Simulation summary

Crystal  Symmetry  Case  Functional  Remark  Result
TiZnSn  P63/mmc  on the lattice of TiZnAl  DFT-PBEsol  -  density of states within about 0.2 eV of the Fermi level 1.022 states/eV per atom; elastic constant C11 228.5 GPa; elastic constant C12 252.8 GPa; elastic constant C13 147.4 GPa; elastic constant C33 215.0 GPa; elastic constant C44 93.90 GPa
orthorhombic Co2AuAl4  Imm2  -  HSE03  -  density of states within about 0.2 eV of the Fermi level 0.317 states/eV per atom
orthorhombic Ni2CuSn  Pmmn  -  WC  -  density of states within about 0.2 eV of the Fermi level 0.525 states/eV per atom
tetragonal Ir3Co  I4/mmm  +2% axial strain along [001] at fixed cross-section  DFT (r2SCAN)  -  density of states within about 0.2 eV of the Fermi level 0.775 states/eV per atom; mean Fermi velocity 4.705 10⁵ m/s; spin polarisation near the Fermi level -16.52 %; largest spin moment on one atom 2.094 μB
trigonal ZrVMo  P3m1  -  r2SCAN+rVV10  -  density of states within about 0.2 eV of the Fermi level 1.031 states/eV per atom; mean Fermi velocity 3.471 10⁵ m/s
V5Fe  Cmmm  -  SCAN+rVV10  -  density of states within about 0.2 eV of the Fermi level 0.898 states/eV per atom
monoclinic TiCr2S6  C2/m  -  r2SCAN+SOC  -  density of states within about 0.2 eV of the Fermi level 0.404 states/eV per atom; largest spin moment on one atom 2.720 μB; largest orbital moment on one atom, in size 0.018 μB
tetragonal Ni3Ga  I4/mmm  +1.5% axial strain along [110] at fixed cross-section  SOGGA11  doubtful: the average over energy may be far from the value at the Fermi level itself, and can even change the other way  density of states within about 0.2 eV of the Fermi level 1.567 states/eV per atom
CaCuIn2  Cmcm  (010) surface, 10.6 Å film  BLYP  -  density of states within about 0.2 eV of the Fermi level 0.379 states/eV per atom
MnCoNiIn  F-43m  -  SCAN  -  density of states within about 0.2 eV of the Fermi level 0.349 states/eV per atom; mean Fermi velocity 6.427 10⁵ m/s; spin polarisation near the Fermi level 12.08 %; largest spin moment on one atom 3.692 μB
tetragonal ScAu6Bi  P4/mmm  -  DFT (LDA)  -  density of states within about 0.2 eV of the Fermi level 0.464 states/eV per atom
FeCo5Al6  Cmmm  (010) surface, 6.0 Å film  DFT (LDA)  -  density of states within about 0.2 eV of the Fermi level 1.097 states/eV per atom; spin polarisation near the Fermi level -44.56 %; largest spin moment on one atom 1.437 μB
Au5Zn3  P4/mmm  at 20 GPa  DFT (r2SCAN)  -  density of states within about 0.2 eV of the Fermi level 0.211 states/eV per atom
orthorhombic WNb2C3  Amm2  -  DFT (LDA)  -  density of states within about 0.2 eV of the Fermi level 0.633 states/eV per atom
tetragonal HfZr2Al  I4/mmm  -  optB88-vdW  -  density of states within about 0.2 eV of the Fermi level 0.815 states/eV per atom; mean Fermi velocity 3.461 10⁵ m/s
Sc4Co  I4/m  +0.5% biaxial strain in the (100) plane  r2SCAN+rVV10  -  density of states within about 0.2 eV of the Fermi level 1.098 states/eV per atom
orthorhombic TiTaW4  Cmmm  -  DFT (r2SCAN)  -  density of states within about 0.2 eV of the Fermi level 0.664 states/eV per atom; Drude plasma energy (mean over directions) 5.851 eV; resistivity times mean free path, ρλ (mean over directions) 9.036 10⁻¹⁶ Ω m²
hexagonal YbZnPb(10-10)  P6_3mc  12.2 Å slab  DFT-PBEsol  doubtful  density of states within about 0.2 eV of the Fermi level 2.650 states/eV per atom
hexagonal Au2SbTe  P-6m2  constrained to the Cu2SbTe lattice  r2SCAN+SOC  -  density of states within about 0.2 eV of the Fermi level 0.339 states/eV per atom
monoclinic NbTaC  P2_1/m  -  DFT (r2SCAN)  -  density of states within about 0.2 eV of the Fermi level 0.256 states/eV per atom; Drude plasma energy (mean over directions) 3.404 eV; resistivity times mean free path, ρλ (mean over directions) 23.98 10⁻¹⁶ Ω m²
tetragonal ZrCuAg2  I-4m2  constrained to the ZrAuAg2 lattice  WC  -  density of states within about 0.2 eV of the Fermi level 0.741 states/eV per atom; mean Fermi velocity 3.773 10⁵ m/s
cubic UAl2  Fd-3m  +3% [001] uniaxial strain  optB88-vdW  -  density of states within about 0.2 eV of the Fermi level 1.791 states/eV per atom; spin polarisation near the Fermi level 38.63 %; largest spin moment on one atom 2.171 μB
orthorhombic In2GaAsBi2  Imm2  constrained to the In2GaAsSb2 lattice  TASK  -  density of states within about 0.2 eV of the Fermi level 0.018 states/eV per atom
MnP-type NiSi  -  -3% [001] uniaxial strain  DFT (r2SCAN)  -  density of states within about 0.2 eV of the Fermi level 0.225 states/eV per atom; energy relative to the unstrained cell 5.107 meV/atom; uniaxial stress, positive in tension -4.742 GPa
cubic V2WRu  Fm-3m  under an applied pressure of 3 GPa  LDA (VWN)  -  density of states within about 0.2 eV of the Fermi level 0.606 states/eV per atom; mean Fermi velocity 3.130 10⁵ m/s
cubic Mn2CoMg  F-43m  -  DFT-PBEsol  not the ground state  density of states within about 0.2 eV of the Fermi level 0.741 states/eV per atom; mean Fermi velocity 1.573 10⁵ m/s; spin polarisation near the Fermi level 16.78 %; shear modulus (Hill average) 26.91 GPa; Young's modulus (Hill average) 75.46 GPa; elastic constant C11 138.7 GPa
FeCo2Ni  R3m  (11-20) surface, 7.4 Å film  DFT-PBEsol  -  density of states within about 0.2 eV of the Fermi level 1.091 states/eV per atom; spin polarisation near the Fermi level -66.72 %; largest spin moment on one atom 2.919 μB
orthorhombic W2MoCo3  Pmm2  (010) in-plane biaxial strain of +2.4%  DFT-PBEsol  -  density of states within about 0.2 eV of the Fermi level 1.188 states/eV per atom; mean in-plane stress, positive in tension 5.330 GPa
tetragonal Ti4RuCu  P4/mmm  constrained to the Ti4RuAg lattice  DFT (r2SCAN)  -  density of states within about 0.2 eV of the Fermi level 0.644 states/eV per atom; Drude plasma energy (mean over directions) 3.553 eV; Drude plasma energy (in the basal plane) 4.061 eV; Drude plasma energy (along c) 2.214 eV; resistivity times mean free path, ρλ (mean over directions) 15.71 10⁻¹⁶ Ω m²; resistivity times mean free path, ρλ (in the basal plane) 11.75 10⁻¹⁶ Ω m²
tetragonal IrIn6  P4/mmm  under biaxial strain of -3% in the (001) plane, other dimensions fixed  r2SCAN+D3(BJ)  -  density of states within about 0.2 eV of the Fermi level 0.437 states/eV per atom; energy relative to the unstrained cell 21.25 meV/atom; mean in-plane stress, positive in tension -5.248 GPa
Zr2NiPt  Pmc21  -  mBEEF  -  density of states within about 0.2 eV of the Fermi level 0.734 states/eV per atom
tetragonal Rb2PdF5  P4/mmm  under an applied pressure of 7.5 GPa  HSE12s  -  density of states within about 0.2 eV of the Fermi level 0.052 states/eV per atom